Calculated properties

crystal	space group	system	functional	lattice thermal conductivity [W/(m K)]	isotopically pure lattice thermal conductivity [W/(m K)]	lattice thermal conductivity in 100 nm grains [W/(m K)]	lattice thermal diffusivity [mm²/s]	isochoric heat capacity [MJ/(m³ K)]	heat capacity weighted anharmonic linewidth percent of frequency
BaY2S4	Cmcm	temp. 600 K	r2SCAN+rVV10	1.6	1.6	1.3	1.0	1.59	3.5